Task: estimate the PBEsol result for trigonal Si1 Sn1 [P3m1, #156].
Answer: unit-cell volume 213.5 Å³ and number of formula units Z 4

Task: estimate the r2SCAN result for tetragonal Bi1 Ca5 F10 Li1 S2 [I4mm, #107].
Answer: unit-cell volume 576.1 Å³ and number of formula units Z 2

Q: What does r²SCAN+SOC give for hexagonal Ba1 La1 Zn4 [P6/mmm, #191]?
A: The unit-cell volume is 152.4 Å³, the number of atoms in the cell is 6 and the volume per atom is 25.40 Å³.

Task: estimate the r2SCAN result for tetragonal Ca1 Ga4 Nb2 [I4/mmm, #139].
Answer: unit-cell volume 255.4 Å³, number of atoms in the cell 14 and volume per atom 18.24 Å³

Q: What does r2SCAN give for orthorhombic Pd1 Y1 [Cmcm, #63]?
A: The unit-cell volume (8 atoms) is 178.4 Å³.

Q: What does r2SCAN give for Cs2SrZn2Se2S2 [C2/m]?
A: The unit-cell volume is 536.4 Å³, the number of atoms in the cell is 18 and the volume per atom is 29.80 Å³.

Q: What does PBE give for trigonal Lu1 O3 Y1 [P3m1, #156]?
A: The unit-cell volume is 201.5 Å³, the number of atoms in the cell is 15 and the volume per atom is 13.44 Å³.

Task: estimate the r2SCAN result for triclinic Cu1 In2 O4 W1 [P$\bar{1}$, #2].
Answer: unit-cell volume (80 atoms) 1098 Å³

Task: estimate the r2SCAN result for orthorhombic Ba1 Se4 Y2 [Pnma, #62].
Answer: unit-cell volume (Z = 4) 815.9 Å³ and volume per atom 29.14 Å³

Task: estimate the r2SCAN result for tetragonal Cd4 Hg1 Se1 Te4 [I$\bar{4}$, #82].
Answer: unit-cell volume (20 atoms) 678.3 Å³

Q: What does PBE+D3(BJ) give for 3C-carborundum?
A: The unit-cell volume (8 atoms) is 82.16 Å³.

Task: estimate the r²SCAN+U+rVV10 result for monoclinic Cl6 Co1 Sc1 [C2, #5].
Answer: unit-cell volume 366.1 Å³ and number of formula units Z 2

Task: estimate the HSE06 result for Al8AsP3Sb4 [C2].
Answer: unit-cell volume 793.8 Å³, number of formula units Z 2 and volume per atom 24.81 Å³

Task: estimate the r2SCAN result for cubic Pt7 Ta1 [Fm$\bar{3}$m, #225].
Answer: unit-cell volume 496.9 Å³ and number of formula units Z 4

Task: estimate the PBEsol result for T′-Nd2CuO4 [I4/mmm].
Answer: unit-cell volume (14 atoms) 187.7 Å³

Q: What does PBEsol give for cubic Heusler Mn$_3$Ge (remark: doubtful)?
A: The unit-cell volume (Z = 4) is 182.4 Å³.

Task: estimate the HSE06 result for tetragonal As1 Ga1 N4 Zn2 [I$\bar{4}$, #82].
Answer: unit-cell volume (16 atoms) 182.4 Å³

Task: estimate the PBEsol result for monoclinic Pt8 Zr1 [C2/m, #12].
Answer: unit-cell volume (18 atoms) 277.9 Å³ and volume per atom 15.44 Å³

Task: estimate the r2SCAN result for rhombohedral Ba1 In4 Ir1 Pd2 [R$\bar{3}$m, #166].
Answer: unit-cell volume (hexagonal axes, 24 atoms) 559.2 Å³ and volume per atom 23.30 Å³

Task: estimate the r2SCAN result for DyCuIn [P-62m].
Answer: unit-cell volume (9 atoms) 186.6 Å³ and volume per atom 20.73 Å³

Task: estimate the r2SCAN result for Sc3Al3C2O5 [P63/mmc].
Answer: unit-cell volume (Z = 2) 289.1 Å³

Q: What does r2SCAN give for tetragonal beryllium silicon nitride [P$\bar{4}$m2, #115]?
A: The unit-cell volume (Z = 1) is 33.12 Å³.

Q: What does r²SCAN+U give for trigonal Ca1 F6 Mg1 Mn1 [P$\bar{3}$1c, #163]?
A: The unit-cell volume (18 atoms) is 229.5 Å³ and the volume per atom is 12.75 Å³.

Task: estimate the MACE-MPA-0 (machine-learned potential) result for monoclinic Ga2 Ge1 O7 Si1 [Cm, #8].
Answer: unit-cell volume 250.2 Å³, number of atoms in the cell 22 and volume per atom 11.37 Å³